Calculated properties

W$_3$MoTe$_2$Se$_6$ (P$\bar{6}$m2) / r2SCAN and r2SCAN+rVV10 / largest Pockels coefficient 0.07 pm/V / largest n3r 4.74 pm/V / largest n3r over the permittivity along the field 0.29 pm/V
Ag$_5$InSb (P4/mmm) / PET-OMat-S (machine-learned potential) / lowest optical phonon at the zone centre (negative if imaginary) 60.06 cm⁻¹
Ba$_8$P$_5$ (C2/m) / r2SCAN+rVV10 / magnetisation 0.020 T / spin polarisation at Fermi level 85 %
Sr$_2$Au$_6$AgZn (C2/m), neutral hydrogen at an interstitial site, 30 atoms per supercell / r2SCAN / density of states within about 0.4 eV of the Fermi level 0.320 states/eV per atom